{"formula": "La3RhIrPtSn3", "sg": "P-6", "xc": "DFT-r2SCAN", "energy above the hull (EAH) [meV per atom]": 0.0, "atomization energy per atom [eV/atom]": 5.44, "total density of states (TDOS) at EF [per eV per atom]": 0.51, "bare Sommerfeld coefficient [mJ/(mol K²)]": 10.89, "density ρ [g/cm^3]": 9.98, "formation enthalpy with spin-orbit coupling [eV/atom]": -1.006}
{"formula": "amorphous Hf74Si26 oxynitride with 11% N", "xc": "r2SCAN+rVV10", "remark": "a learned potential made the glass", "phonon entropy at room temperature [k_B per atom]": 2.26, "zero-point energy [meV per atom]": 77.2}
{"formula": "ScCoB", "sg": "Pnma", "xc": "DFT-r2SCAN", "energy above the hull (EAH) [meV per atom]": 128, "atomization energy per atom [eV/atom]": 5.44, "total density of states (TDOS) at EF [per eV per atom]": 0.40, "bare Sommerfeld coefficient [mJ/(mol K²)]": 2.85, "density ρ [g/cm^3]": 5.32}
{"formula": "VTe2", "sg": "P-3m1", "xc": "PBEsol+DMFT", "linear specific heat coefficient γ [mJ/(mol K²)]": 22.149}